Computed values

* (31-2) OSc4Zr surface (space group C2/m, monoclinic): the study of a molecule's splitting in DFT (r2SCAN, on a path from the gas that only a learned potential relaxed) (remark: on (31−2)) DFT-r2SCAN reaction barrier for H2 dissociation starting from the free molecule and clean surface 0 eV